First-principles data

formula, symmetry, functional, remark, result, measured
InCuSb2Se5, "Cmc21, no. 36", HSE06 hybrid DFT, -, theoretical minimum vertical gap between the valence and conduction bands 1.00 eV; theoretical E_gap with SO coupling 0.95 eV; theoretical minimum direct band gap with spin-orbit coupling 0.95 eV, -
Pb(SeO3)2, P21/c, HSE06 hybrid DFT, -, theoretical minimum vertical gap between the valence and conduction bands 3.01 eV; theoretical E_gap with SO coupling 2.71 eV; theoretical minimum direct band gap with spin-orbit coupling 3.04 eV, -
TbCsTe4, "P4/nbm, no. 125", HSE06 hybrid DFT, 4f levels left out, theoretical minimum vertical gap between the valence and conduction bands 1.47 eV; theoretical E_gap with SO coupling 0.65 eV; theoretical minimum direct band gap with spin-orbit coupling 1.41 eV, -
SrCaSi, Pnma, HSE06 hybrid DFT, -, theoretical minimum vertical gap between the valence and conduction bands 0.86 eV; theoretical E_gap with SO coupling 0.85 eV; calculated density 2.84 g/cm³; energy above the convex hull of competing phases -19 meV/atom, -
FeRaO2Br, "Cmcm, no. 63", HSE06 hybrid DFT, -, theoretical minimum vertical gap between the valence and conduction bands 1.74 eV; theoretical E_gap with SO coupling 1.74 eV, -
CaFe2O4-type In2SrO4, -, HSE06 hybrid DFT, -, theoretical minimum vertical gap between the valence and conduction bands 3.59 eV, band gap = 3.6 eV (tunnel structure)
MgCdSn2P4, I-4, r²SCAN+rVV10, -, theoretical minimum vertical gap between the valence and conduction bands 1.35 eV; theoretical E_gap with SO coupling 1.34 eV, -
RbCuSbCl6, P1, HSE06 hybrid DFT, -, theoretical minimum vertical gap between the valence and conduction bands 2.66 eV; theoretical E_gap with SO coupling 2.61 eV, -
Rb2DyErSe4, P2/m, HSE06 hybrid DFT, 4f levels left out, theoretical minimum vertical gap between the valence and conduction bands 2.71 eV, -
Cs6SnCl8, R-3, HSE06 hybrid DFT, -, theoretical minimum vertical gap between the valence and conduction bands 4.73 eV; theoretical E_gap with SO coupling 4.60 eV; theoretical minimum direct band gap with spin-orbit coupling 4.61 eV, -
Na5U2Cl12, P-1, HSE06 hybrid DFT, -, theoretical minimum vertical gap between the valence and conduction bands 0.17 eV, -
CeS2Br2, C2/m, HSE06 hybrid DFT, -, theoretical minimum vertical gap between the valence and conduction bands 1.73 eV; theoretical E_gap with SO coupling 1.62 eV, -